At the rVV10 level, PdPbS4 [C2/m] shows a lowest optical phonon at the zone centre (negative if imaginary) of 76.05 cm⁻¹.
At the PBEsol level, Na2ThSnS4 [P2/m] shows a lowest optical phonon at the zone centre (negative if imaginary) of 57.08 cm⁻¹, a mean electronic relative permittivity of 6.779 and a long-wavelength refractive index (mean over directions) of 2.604.
At the HSE06 level, BaNi2Si [Pmmn] shows a lowest optical phonon at the zone centre (negative if imaginary) of 50.06 cm⁻¹.
According to PBEsol, TiFeNiSi2 [I-4m2] has a lowest optical phonon at the zone centre (negative if imaginary) of 168.7 cm⁻¹.
According to PBEsol, CsCdBi [P4/nmm] has a lowest optical phonon at the zone centre (negative if imaginary) of 22.72 cm⁻¹.
According to SOGGA, Sn4PbSe5 [I4/m] has a lowest optical phonon at the zone centre (negative if imaginary) of 40.35 cm⁻¹.
At the PET-OMAD-S (machine-learned potential) level, InGa2Sb3 [P6_3mc] shows a lowest optical phonon at the zone centre (negative if imaginary) of 23.74 cm⁻¹, a mean lattice thermal conductivity at 300 K of 8.262 W/(m K), a lattice thermal conductivity across the c axis at 300 K of 8.808 W/(m K), a lattice thermal conductivity along the c axis at 300 K of 7.171 W/(m K) and a mean lattice thermal conductivity at 300 K with a single isotope of each element of 8.348 W/(m K).
At the SevenNet-0 (machine-learned potential) level, CsInBr3 [Imm2] shows a lowest optical phonon at the zone centre (negative if imaginary) of 16.94 cm⁻¹.